DFT results

r²SCAN+DMFT at 600 K with no U on the anions predicts that Mn1 Ni3 O6 (No. 146) (double counting: following, bands: r2scan, kelvin: 600, wavelength: 633) has a reflectivity at 633 nm (DMFT) of 28 %, a DMFT-calculated linear absorption coefficient for 633 nm light of 19.6 per μm, a DMFT absorption onset (α = 5 μm⁻¹) in the insulating state of 0.7 eV and a solar-weighted absorptance of the 200-nm-thick insulator film from dynamical mean-field theory of 93 %.